When Zr2HgN (Cmcm, #63) is calculated with vdW-DF3-opt1, the unit cell volume (16 atoms) is 264.9 Å³.
We ran rVV10 on LiO8 (C2/m, #12) and found that its unit cell volume (Z = 2) is 184.1 Å³.
We ran r²SCAN+rVV10 on Tl2Ag2SnTe4 (P2/c, #13) and found that its volume of the unit cell (18 atoms) is 571.0 Å³ and its volume per atom is 31.72 Å³.
When CdZn2S3 (Cmc21, #36) is calculated with MS1, the conventional cell volume is 519.3 Å³, the number of atoms in the cell is 24 and the volume per atom is 21.64 Å³.
When Mn2ThO6 (P-31m) is calculated with r2SCAN meta-GGA, the volume of the conventional unit cell (Z = 1) is 105.9 Å³.
We ran r²SCAN+D3(BJ)-ATM on anhydrite (CaSO4) and found that its unit cell volume (24 atoms) is 301.2 Å³.
When K2B4O7 (P-1) is calculated with rev-vdW-DF2, the volume of the conventional unit cell (Z = 4) is 619.8 Å³.
When Ba3GaGe3 (Imm2, #44) is calculated with r2SCAN meta-GGA, the unit-cell volume is 430.6 Å³, the number of atoms in the cell is 14 and the volume per atom is 30.76 Å³.